| formula | space group | functional | result |
|---|---|---|---|
| Co$_{4}$Ge | R-3m | r²SCAN | conventional cell volume (hexagonal axes, 30 atoms) 339.3 Å³ |
| Ga3Al5O12 | P-1 | r2SCANh | cell volume 708.0 Å³; number of atoms in the cell 80 |
| CaSrO2 | P4/mmm | LDA | cell volume V 59.45 Å³; number of atoms in the cell 4 |
| CoNi2Si6 | Immm | PET-OMat-S (machine-learned potential) | unit cell volume 234.8 Å³; number of formula units Z 2; volume per atom 13.04 Å³ |
| ZrGeO$_{4}$ | I4$_{1}$/a | r2SCANh | unit cell volume (24 atoms) 249.4 Å³; volume per atom 10.39 Å³ |
| Pt$_{3}$NiGe$_{2}$Si$_{2}$ | Pm | GGA-PBE | conventional cell volume (Z = 1) 123.8 Å³; volume per atom 15.48 Å³ |
| Ti$_{4}$AsSiN$_{2}$ | P-6m2 | PET-OMat-S (machine-learned potential) | conventional cell volume 101.8 Å³; number of formula units Z 1 |
| Sr2GaTe4 | P21/m | r²SCAN | volume of the unit cell (14 atoms) 478.7 Å³ |
| hexagonal Ni$_{2}$In | P6$_{3}$/mmc | MACE-MPA-0 (machine-learned potential) | volume of the unit cell (6 atoms) 84.75 Å³; volume per atom 14.12 Å³ |
| Hf3ZrAu6In6 | I-42m | GGA-PBE | cell volume V 651.3 Å³; number of formula units Z 2 |
| Sr$_{6}$CaSn(BO$_{3}$)$_{6}$ | R-3 | r²SCAN | unit cell volume (hexagonal axes) 1208 Å³; number of atoms in the cell 96 |
| Ag$_{2}$ZnF$_{5}$ | Cmcm | GGA-PBEsol | unit cell volume (Z = 4) 493.5 Å³; volume per atom 15.42 Å³ |
| HfFeAl | Cmcm | r²SCAN | cell volume V (24 atoms) 377.0 Å³; volume per atom 15.71 Å³ |
| Ga$_{4}$AlSbAs$_{4}$ | Cm | optB88-vdW | unit cell volume 503.7 Å³; number of atoms in the cell 20 |
| GaAlN$_{2}$ | P3m1 | r²SCAN | volume of the conventional unit cell 43.58 Å³; number of formula units Z 1; volume per atom 10.90 Å³ |
| Zr$_{8}$Ni | I4/mmm | PET-OMat-S (machine-learned potential) | conventional cell volume 385.1 Å³; number of atoms in the cell 18; volume per atom 21.39 Å³ |
| Ge$_{2}$Sn$_{5}$Si | Cmm2 | HSE06 | unit-cell volume 505.7 Å³; number of atoms in the cell 16 |
| barium platinate | P6₃/mmc, no. 194 | PET-OMAD-S (machine-learned potential) | volume of the unit cell 150.9 Å³; number of atoms in the cell 10 |
| ZnTl$_{2}$SnAs$_{4}$ | I-42m | PET-OMat-S (machine-learned potential) | volume of the conventional unit cell 466.2 Å³; number of formula units Z 2 |
| GeSb$_{2}$Se$_{4}$ | R3m | HSE06+D3 | conventional cell volume (hexagonal axes, Z = 3) 524.8 Å³ |
| NbMnSi | P-62m | r²SCAN | conventional cell volume (Z = 3) 129.2 Å³ |
| Al$_{2}$PAs | P-4m2 | PET-MAD-S 1.6 (machine-learned potential) | unit cell volume 86.78 Å³; number of formula units Z 1 |
| La2Zn4InGa3 | P-4m2 | r²SCAN | cell volume 202.6 Å³; number of formula units Z 1 |
| CsRbNa$_{2}$Ti$_{2}$O$_{6}$ | Amm2 | MACE-MPA-0 (machine-learned potential) | unit cell volume 385.3 Å³; number of atoms in the cell 24 |
| Be$_{2}$InNb$_{6}$O$_{11}$ | P-3m1 | r²SCAN | unit-cell volume (20 atoms) 280.0 Å³ |
| YInAlN$_{3}$ | P3m1 | r²SCAN | unit cell volume 71.05 Å³; number of formula units Z 1; volume per atom 11.84 Å³ |
| Sn$_{3}$CuO$_{4}$ | Amm2 | rVV10 | conventional cell volume (16 atoms) 292.4 Å³ |
| Ni$_{6}$Zn$_{2}$N | Fm-3m | HISS | unit-cell volume 376.5 Å³; number of atoms in the cell 36 |
| CoGeSi | P2$_{1}$/m | AM05 | unit cell volume 79.91 Å³; number of atoms in the cell 6; volume per atom 13.32 Å³ |
| fangite (Tl$_{3}$AsS$_{4}$) | - | GGA-PBEsol | unit-cell volume 850.9 Å³; number of formula units Z 4 |
| rocksalt NbC | Fm-3m | r²SCAN | unit-cell volume (8 atoms) 90.01 Å³ |
| RbIF$_{6}$ | R-3 | r²SCAN | volume of the unit cell (hexagonal axes) 404.6 Å³; number of atoms in the cell 24 |